Simulation summary

r²SCAN+rVV10 gives TiTe3 (P21/m) an interlayer d-spacing of the bulk of 9.88 Å and a minimum interlayer atom–atom distance of 4.12 Å.